{"compound": "CuF4", "space_group": "Fdd2, No. 43", "method": "r2SCAN meta-GGA", "largest atomic moment [μB]": 0.55, "magnetisation [T]": 0.00, "lead of parallel spins over the best other order [meV per magnetic atom]": -4}